| crystal | space group | functional | ε′(633 nm) | optical dielectric constant (imaginary part, 633 nm) |
|---|---|---|---|---|
| tetragonal Mg2In8Ga | P4/mmm | DFT-r2SCAN | -40 | 20 |
| orthorhombic Y2NiGe3 | Pmm2 | DFT-r2SCAN | -0.73 | 17 |
| rhombohedral SrAg4P2 | R-3m | DFT-r2SCAN | 16 | 19 |
| tetragonal Hf4ZnGe | P4/mcc | DFT-r2SCAN | 1.8 | 15 |
| monoclinic Ca2NiP2 | C2/m | DFT-r2SCAN | 6.0 | 10 |
| CuZn6Al2 | C2/m | DFT-r2SCAN | -21 | 39 |
| orthorhombic La2RhAu3 | Pmm2 | DFT-r2SCAN | 0.42 | 16 |
| hexagonal TiCoIn | P-62m | DFT-r2SCAN | 3.7 | 30 |
| cubic Ta6PtIn | Pm-3 | DFT-r2SCAN | -3.4 | 33 |
| hexagonal Nb2CoNi3 | P6_3/mmc | DFT-r2SCAN | -10 | 30 |
| LiV6O13 | C2/m | r²SCAN+U | 4.5 | 2.5 |
| tetragonal LaCoRhAs2 | P4/nmm | DFT-r2SCAN | 2.3 | 12 |
| monoclinic Y6Sb5S | C2/m | r²SCAN+rVV10 | 9.9 | 11 |
| tetragonal BaAgAuSb2 | P4/nmm | r²SCAN+rVV10 | 7.7 | 14 |
| Sr2CoPtN | P4/mmm | DFT-r2SCAN | 3.4 | 19 |
| tetragonal ScMg2Ge | P4/mmm | DFT-r2SCAN | 6.3 | 17 |
| tetragonal TiCu5Ga2 | P4/mmm | DFT-r2SCAN | 4.8 | 17 |
| Mg8Sn4Bi | Pm-3m | DFT-r2SCAN | 11 | 22 |
| Cu3SnSe3S | Cm | DFT-r2SCAN | 4.3 | 4.7 |
| LaCu2InSi | P4/nmm | DFT-r2SCAN | 2.0 | 16 |
| orthorhombic Y5Mg2Ni2 | Cmce | DFT-r2SCAN | -5.4 | 18 |
| monoclinic Ca3Ga2Ge2 | C2/m | DFT-r2SCAN | 4.8 | 17 |
| hexagonal CaCo2Ga | P6_3/mmc | DFT-r2SCAN | -2.7 | 12 |
| Ag2Ga13 | R-3m | DFT-r2SCAN | -22 | 40 |